DFT results

| Compound | Symmetry | Theory | Largest ωLO among the polar modes [1/cm] |
|---|---|---|---|
| ordered Cs0.75Na0.25Pb | Cmcm | DFT-r2SCAN | 191 |